Calculated properties

- IrTe3 (space group Im-3): r2SCAN+rVV10 cell volume (Z = 8) 889.6 Å³
- Zr8B5AsN4 (space group R-3m): r²SCAN cell volume (hexagonal axes) 1344 Å³, number of atoms in the cell 108
- CdSb2S4 (space group C2/m): r2SCAN+rVV10 cell volume (28 atoms) 687.4 Å³
- ordered HgSe0.25S0.75 (space group P-43m): RPBE+D3 cell volume (8 atoms) 218.0 Å³
- La2Al2SeS3 (space group Cm): PBEsol cell volume 354.3 Å³, number of formula units Z 2, volume per atom 22.15 Å³
- Mn2CrCl6 (space group P4_2/mnm): r2SCAN+U cell volume (18 atoms) 415.8 Å³
- Cs2LiBS3 (space group Pc): PBE cell volume (Z = 2) 525.0 Å³, volume per atom 37.50 Å³
- Ta3Ga2B2 (space group Immm): PET-OMAD-S (machine-learned potential) cell volume (Z = 2) 181.9 Å³